Simulation summary

formula & space group & method & result \\
\hline
α-quartz silicon(IV) oxide & P3$_{2}$21 & vdW-DF-cx & unit cell volume (Z = 3) 106.2 Å³ \\
rhombohedral Cs$_{3}$RbSc$_{4}$S$_{8}$ & R3m & MACE-MPA-0 (machine-learned potential) & cell volume (hexagonal axes) 1249 Å³; number of formula units Z 3; volume per atom 26.03 Å³ \\
monoclinic Ba$_{4}$GeI$_{4}$ & C2/m & r2SCAN+rVV10 & volume of the unit cell (18 atoms) 841.3 Å³ \\
monoclinic BaSrCdTeO$_{6}$ & Cm & DFT (r2SCAN) & unit cell volume (20 atoms) 285.1 Å³ \\
TiTaSi4 & Pmma & DFT (LDA) & unit-cell volume (Z = 2) 169.1 Å³ \\
hexagonal MgPtSi & P$\bar{6}$2m & DFT (r2SCAN) & unit cell volume 141.6 Å³; number of atoms in the cell 9; volume per atom 15.73 Å³ \\
monoclinic AlIn$_{7}$P$_{2}$Sb$_{6}$ & Pm & DFT (r2SCAN) & cell volume 512.2 Å³; number of formula units Z 1; volume per atom 32.01 Å³ \\
monoclinic C$_{2}$N$_{4}$O$_{4}$Te$_{3}$ & C2/c & HSE06+D3 & conventional cell volume (Z = 4) 982.3 Å³ \\
V57Te7 & Im-3m & DFT (r2SCAN) & unit cell volume (128 atoms) 1786 Å³; volume per atom 13.95 Å³ \\
monoclinic CaCdZn$_{2}$ & P2$_{1}$/m & DFT (r2SCAN) & cell volume (Z = 2) 167.3 Å³; volume per atom 20.91 Å³ \\
monoclinic Ra$_{2}$LaNbO$_{6}$ & C2/m & DFT (r2SCAN) & cell volume 335.2 Å³; number of formula units Z 2 \\
MgScHfS4 & Imma & DFT (r2SCAN) & unit cell volume 598.4 Å³; number of atoms in the cell 28 \\